{"compound": "W2TiSi2C5", "space_group": "P3m1", "system": "Al(Si) defect (site 2 of 2), substitution level 1/8", "method": "PBEsol", "substitution energy [eV]": 0.0}
{"compound": "Y2Sc3In2N7", "space_group": "R3m", "system": "Lu(Sc) defect (site 3 of 3), substitution level 1/9", "method": "r2SCAN+SOC", "remark": "doubtful: it includes the strain energy of another functional's geometry", "substitution energy [eV]": 0.1}
{"compound": "Zn3Se2Te", "space_group": "P3m1", "system": "Cl(Se) defect (site 1 of 2), substitution level 1/8", "method": "PBEsol", "substitution energy [eV]": 1.0}
{"compound": "cubic K3Bi", "system": "Se(Bi) defect, substitution level 1/8", "method": "MACE-MPA-0 (machine-learned potential)", "substitution energy [eV]": -1.2}
{"compound": "BeHgZn2S4", "space_group": "R3m", "system": "Cu(Zn) defect (site 2 of 2), substitution level 1/8", "method": "HSE06", "remark": "doubtful: it includes the strain energy of another functional's geometry", "substitution energy [eV]": 1.9}
{"compound": "Co2ZrSi2", "space_group": "I4/mmm", "system": "W(Zr) defect, substitution level 1/5", "method": "PBEsol", "substitution energy [eV]": 3.2}
{"compound": "damiaoite (PtIn2)", "system": "Mg(In) defect, substitution level 1/16", "method": "PET-MAD-S 1.6 (machine-learned potential)", "substitution energy [eV]": -0.3}
{"compound": "ZrMo2VS8", "space_group": "Pmm2", "system": "As(S) defect (next to 2 Mo and 1 V), substitution level 1/16", "method": "MS-B86bl", "remark": "doubtful: it includes the strain energy of another functional's geometry", "substitution energy [eV]": 1.6}
{"compound": "SrY2O4", "space_group": "Fd-3m", "system": "Lu(Y) defect, substitution level 1/8", "method": "r2SCAN-L", "remark": "doubtful: it includes the strain energy of another functional's geometry", "substitution energy [eV]": 0.1}
{"compound": "Sr2AgGeSi2", "space_group": "Fmmm", "system": "Ga(Si) defect, substitution level 1/8", "method": "PBEsol", "substitution energy [eV]": 0.1}
{"compound": "PbCd3S4", "space_group": "Cm", "system": "Se substituting for S (next to 3 Cd), 1 in 16", "method": "BEEF-vdW", "remark": "doubtful: it includes the strain energy of another functional's geometry", "substitution energy [eV]": 0.3}
{"compound": "IrGe4", "space_group": "P3121", "system": "Ca substituting for Ir, 1 in 6", "method": "r2SCAN", "substitution energy [eV]": 2.3}
{"compound": "CsRbAg2HfSe4", "space_group": "P2", "system": "Bi(Hf) defect, substitution level 1/4", "method": "PET-OMat-S+D3(BJ) (machine-learned potential)", "substitution energy [eV]": 4.4}
{"compound": "SrMgPdSi2", "space_group": "I-4m2", "system": "Pt(Pd) defect, substitution level 1/5", "method": "PBEsol", "substitution energy [eV]": -0.4}
{"compound": "Y3Pd2", "space_group": "R-3", "system": "Sc(Y) defect (10-fold site), substitution level 1/18", "method": "MACE-MPA-0 (machine-learned potential)", "substitution energy [eV]": 0.1}
{"compound": "Hf2S", "space_group": "P63/mmc", "system": "Sb substituting for Hf, 1 in 16", "method": "optPBE-vdW", "remark": "doubtful: it includes the strain energy of another functional's geometry", "substitution energy [eV]": 1.5}
{"compound": "SrPdZnGa", "space_group": "R3m", "system": "Hf(Sr) defect, substitution level 1/8", "method": "MACE-MPA-0 (machine-learned potential)", "substitution energy [eV]": 1.7}
{"compound": "InAlBP3", "space_group": "P3m1", "system": "Ge(P) defect (next to 1 B), substitution level 1/27", "method": "r2SCAN-L", "remark": "doubtful: it includes the strain energy of another functional's geometry", "substitution energy [eV]": 2.2}
{"compound": "Al2TeSe", "space_group": "P3m1", "system": "Cd(Al) defect (site 2 of 4), substitution level 1/16", "method": "HSE06+D3(BJ)", "remark": "doubtful: it includes the strain energy of another functional's geometry", "substitution energy [eV]": 1.1}
{"compound": "Mg2ZnBN3", "space_group": "P63/mmc", "system": "Li substituting for Zn, 1 in 6", "method": "optB88-vdW", "remark": "doubtful: it includes the strain energy of another functional's geometry", "substitution energy [eV]": 0.4}
{"compound": "V7Cr", "space_group": "I4/mmm", "system": "Ni(Cr) defect, substitution level 1/4", "method": "PBEsol", "substitution energy [eV]": -0.6}
{"compound": "ScSbSe3", "system": "Pb substituting for Sb in a sheet, 1 in 4", "method": "SOGGA", "substitution energy [eV]": 0.1}
{"compound": "Li2B2S5", "space_group": "Cmcm", "system": "Si(B) defect, substitution level 1/8", "method": "PBEsol+D3(BJ)", "remark": "doubtful: it includes the strain energy of another functional's geometry", "substitution energy [eV]": 0.4}
{"compound": "Ca4MgAu", "space_group": "F-43m", "system": "In(Mg) defect, substitution level 1/4", "method": "PBEsol", "substitution energy [eV]": -0.9}